Simulation summary

Ag$_2$FeF$_5$ (Immm) / r²SCAN+U / magnetic moment per formula unit: 0.00 μB
Re3Fe2Si3 (P63/mcm) / r2SCAN meta-GGA / magnetic moment: 0.00 μB/formula unit
Hf$_2$TiC$_2$ (C2/m) / r2SCAN meta-GGA / total magnetic moment per formula unit: 0.00 μB
Ti$_5$Ir$_4$Pd (P4/mmm) / r2SCAN meta-GGA / magnetic moment: 0.00 μB/formula unit
HfTaSe$_4$ (P2/m) / r²SCAN+rVV10 / magnetic moment: 0.00 μB per formula unit
Ti$_2$WCo$_3$AlGe$_2$ (Pm) / HSE06 hybrid DFT (remark: another spin order may be lower) / total magnetic moment: 2.92 μB/formula unit
U$_2$Ni$_3$Al (P6$_3$/mmc) / DFT (PBEsol) (remark: another spin order may be lower) / total spin moment: 2.02 μB/formula unit
HFeSe2 (Cmcm) / WC (remark: another spin order may be lower) / magnetic moment: 0.97 μB/formula unit
CaCoAuSi$_2$ (I-4m2) / DFT (PBEsol) (remark: another spin order may be lower) / total spin moment: 1.06 μB/formula unit
ScCo$_2$Cd (C2/m) / r2SCAN meta-GGA (remark: another spin order may be lower) / net magnetisation per formula unit: 1.73 μB
MnCr$_2$SnO$_6$ (R3) / HSE06 hybrid DFT / magnetic moment: 1.0 μB per formula unit
CaSc$_2$H$_7$ (I4/mmm) / r2SCAN meta-GGA / net magnetic moment: 0.00 μB per formula unit
MnGeTe2 (Pm) / r²SCAN+rVV10 / total spin moment: 0.00 μB/formula unit
Rb$_2$CaPaS$_4$ (P2/m) / r²SCAN+rVV10 / net moment per formula unit: 0.00 μB
Y$_3$Fe$_7$Al$_2$ (R-3m) / r2SCAN meta-GGA / magnetic moment per formula unit: 13.28 μB
La$_2$Mn$_2$Se$_5$ (Ima2) / r²SCAN+rVV10 / total spin moment per formula unit: 0.00 μB
Tl(OH)$_3$ (R-3) / r²SCAN+rVV10 / magnetic moment: 0.00 μB per formula unit
Pd$_6$Ge$_2$Te (P-62c) / r²SCAN+rVV10 / total spin moment per formula unit: 0.00 μB
LiCo$_4$Be$_2$B (I4/mmm) / r2SCAN meta-GGA / total magnetic moment: 4.58 μB/formula unit
W$_3$FeB$_3$ (Cmcm) / r2SCAN meta-GGA / net moment per formula unit: 1.57 μB
K$_2$CuGaCl$_6$ (Fm-3m) / r²SCAN+rVV10 / total magnetic moment: 0.00 μB/formula unit
RbGeCl$_3$ (R3m) / r²SCAN+rVV10 / net magnetic moment: 0.00 μB/formula unit
Zn2ScAlSe5 (R3m) / optB86b-vdW / magnetic moment: 0.00 μB per formula unit
H$_4$CoO$_2$Br$_2$ (C2/m) / HSE06 hybrid DFT (remark: other calculations of this phase find no net moment) / magnetic moment: 3.00 μB per formula unit
LuZnFeO$_4$ (R3m) / HSE06 hybrid DFT / total spin moment: 0.00 μB/formula unit
ZnSiO$_3$ (Pnma) / PBE0 / net magnetisation per formula unit: 0.00 μB
cubic perovskite GdAlO$_3$ / r²SCAN+rVV10 (remark: other calculations of this phase find no net moment) / magnetic moment: 7.00 μB/formula unit
Cs$_2$CaGeO$_4$ (I-4) / r2SCAN meta-GGA / total magnetic moment: 0.00 μB/formula unit
HgGa$_2$S$_2$ (P-3m1) / r²SCAN+rVV10 / total spin moment: 0.00 μB/formula unit
YIr$_4$B$_4$ (P4$_2$/n) / r2SCAN meta-GGA / magnetic moment per formula unit: 0.00 μB
CaY$_2$S$_2$F$_4$ (I4mm) / optB86b-vdW / net moment: 0.00 μB/formula unit
AcRhRuO$_6$ (P312) / r2SCAN meta-GGA / magnetic moment: 2.00 μB per formula unit